Calculated properties

Formula	Symmetry	Functional	Electron-phonon interaction constant λ
TiCuSn	P63mc	linear response in PBEsol	0.25
Pd2AgAuH2	Cmmm	linear response in PBEsol	0.50
Nb3Te	Pm-3n	linear response in r²SCAN	0.62
BiNb2S4	R-3m	linear response in PBEsol	0.59